First-principles data

Within DFT-LDA, KSrSCl [R3m] is found to have a unit-cell volume (hexagonal axes, Z = 3) of 332.0 Å³.
trigonal HgZnS₂ [No. 156] was studied in MACE-MPA-0+D3(BJ) (machine-learned potential), where its volume of the unit cell equals 270.8 Å³ and its number of formula units Z equals 3.
tetragonal K₂NaLaF₆ [No. 87] was studied in GGA-PBEsol, where its cell volume (20 atoms) equals 353.2 Å³ and its volume per atom equals 17.66 Å³.
cubic Gd₃In [No. 221] was studied in r²SCAN, where its unit cell volume (Z = 1) equals 117.0 Å³ and its volume per atom equals 29.24 Å³.
Within r²SCAN, orthorhombic Hf₃C₂O [No. 71] is found to have a unit cell volume (Z = 2) of 147.2 Å³.
orthorhombic Sc₂AlN₃ [No. 71] was studied in GGA-PBE, where its volume of the unit cell (12 atoms) equals 127.3 Å³.
Within GFN1-xTB (tight binding), InGa3O6 [Cm] is found to have a unit cell volume (20 atoms) of 250.9 Å³ and a volume per atom of 12.55 Å³.
Within r²SCAN, orthorhombic AuSn [No. 63] is found to have a volume of the unit cell (8 atoms) of 177.1 Å³.
orthorhombic MgCdGe₂O₄ [No. 25] was studied in HSE06+D3, where its volume of the conventional unit cell equals 116.1 Å³, its number of atoms in the cell equals 8 and its volume per atom equals 14.51 Å³.
rhombohedral La₂SnBr₂ [No. 166] was studied in r2SCAN+rVV10, where its unit cell volume (hexagonal axes) equals 536.7 Å³ and its number of formula units Z equals 3.
monoclinic Mn₂₄Ni₅ [No. 5] was studied in r²SCAN, where its volume of the unit cell (Z = 2) equals 775.5 Å³.
HfZr5N4 [Pm] was studied in r²SCAN, where its unit cell volume equals 144.3 Å³, its number of atoms in the cell equals 10 and its volume per atom equals 14.43 Å³.